Calculated properties

IrBiS (P2$_{1}$3, #198) by HSE06 => theoretical VBM–CBM gap 1.41 eV
La3Al2Si3 (Cmcm) by r²SCAN => theoretical VBM–CBM gap 0.00 eV